Computed values

compound; symmetry; case; observed; functional; remark; result
PaMo6S8; R-3; -; -; r2SCAN; -; mean atomic volume 18 Å3/atom
NaNS3; R-3c; -; -; PBEsol; -; minimum optical phonon frequency ω_min at the Γ point (imaginary modes negative) -52.00 cm^-1
matlockite-type BaIF; P4/nmm; temperature: 300; -; Boltzmann equation in r²SCAN; -; average lattice thermal conductivity at 300 K (r2SCAN) 1.65 W/m·K
4H-SiC grown at T = 2200 °C with anion share 1 and doped with Ga to 10^20.6 cm^-3; -; -; -; HSE06 defect energies in mass action; -; supersaturation (μ − μ_sat) 0.858 eV
CsSnBr2Cl; Pmc21; -; -; r²SCAN+rVV10; -; "theoretical density 4.07 g/cm³; E_compound − E_competing phases 6 meV atom⁻¹; energy of cohesion 3.18 eV/atom"
Bi2Hf4N3; P63mc; -; -; the learned potential PET-MAD, at its own relaxed structure and not DFT's; -; "equilibrium volume predicted by a machine-learned interatomic potential 17.25 Å3/atom; formation energy ΔEf with structures relaxed and evaluated by a machine-learned interatomic potential -1.291 eV/atom; ML-potential decomposition energy (negative if stable, all structures relaxed with the same potential) 23 meV atom⁻¹"
Y3LuNi4Sb4; P-43m; -; -; PBEsol; -; formation energy -0.9 eV/atom
YBr4O2(ClO2); P-1; -; -; r²SCAN+rVV10; -; magnetization M 0.0 μ_B/atom
KSr2GdTe4; I4/mmm; transition: Néel; -; the spins' linear response (PBE+U, then classical Monte Carlo); -; AFM transition temperature T_N from linear-response Jij 6 K
AlPSe4; I-4; -; -; vdW-DF-C09; -; minimum optical phonon frequency ω_min at the Γ point (imaginary modes negative) 64.10 cm^-1
LaAlSi; P-6m2; cell parameters taken from SrAlSi; -; optB88-vdW; -; mean carrier speed at the Fermi energy 4.109 10⁵ m/s
Li5Bi6; Immm; -; -; PBEsol with the coupling to phonons; -; electronic specific heat coefficient γ 16.09 mJ/(mol K²)
NbOBr3; C2; -; -; a switching path (energies and Berry phases in r²SCAN+rVV10); -; ideal polarisation reversal field 2.2 MV/cm
NiGa2; P-3m1; -; -; RPBE; -; formation energy -0.1 eV/atom
anti-CdCl2-type Y2C; -; -; -; r2SCAN; -; product of resistivity and electron mean free path along the c direction 53.37 10⁻¹⁶ Ω m²
SrMnAsF; P4/nmm; -; -; r2SCAN; -; "maximum atomic magnetic moment μ_max 3.93 Bohr magnetons; magnetic polarization J 0.00 T; energy change from FM to the most stable non-FM ordering -478.8 meV per magnetic atom"
HfCuGe; I4/mmm; -; -; r2SCAN; -; calculated energy gap 0.0 eV
LiLaBi; P63/mmc; -; -; r²SCAN+rVV10; the magnetic order is undecided; "maximum atomic magnetic moment μ_max 0.16 Bohr magnetons; magnetic polarization J 0.06 T; magnitude of the spin polarization at the Fermi level 8 %; energy change from FM to the most stable non-FM ordering 1 meV per magnetic atom"
KAc2CuSe4; I-42d; -; -; r²SCAN+rVV10; -; formation energy -1.8 eV/atom
Al2SeS; R3m; -; -; HSE06@PBE; -; calculated energy gap 2.0 eV
Fe2OCl4; Cm; -; -; r²SCAN+U+rVV10; -; formation energy -1.1 eV/atom
calcite (CaCO3); -; under 10 GPa; -; PBEsol; -; reciprocal of the direction-averaged inverse hole effective mass 2.241 m_e
sphalerite-type CdSe; -; ε_biax = +0.8% in the (001) plane; unstrained CdSe (zincblende, F-43m): zone-centre TO phonon = 169 cm⁻¹ (300 K); PBEsol; without LO-TO splitting; ω_max(Γ) 167 cm^-1
MnF3; R-3; u: 5.5, double counting: following, kelvin: 600; -; PBEsol+DMFT at 600 K with U = 5.5 eV, paramagnetic; -; "DMFT spectral gap in the paramagnetic state 3.8 eV; largest screened local moment along one axis from paramagnetic DMFT 4.8 Bohr magnetons; largest equal-time local moment along one axis in DMFT 4.84 Bohr magnetons"